Calculated properties

When Al9Fe3Sc2 (C2/c) is calculated with DFT-r2SCAN, the largest spin moment within a sphere is 1.87 μB and the best other order less best altermagnet is -36 meV per magnetic atom. We ran DFT-PBEsol on C15 Co2Ta (Fd-3m) and found that its bulk modulus is 271 GPa.